Calculated properties

Task: estimate the r²SCAN result for the (110) face of AlPt3 (Pm-3m, No. 221) (outermost layer a half-occupied layer of PtAl, subsurface 2 Pt).
Answer: half the trace of the surface stress tensor (tensile positive) 1.9 N/m

Q: What does r2SCAN+rVV10 give for the (100) face of EuLiSb (Pnma, No. 62) (outermost layer a half-occupied layer of Eu, subsurface Li, Sb, Sb, Li, 2 Eu and Li)?
A: The half the trace of the surface stress tensor (tensile positive) is 0.3 N/m.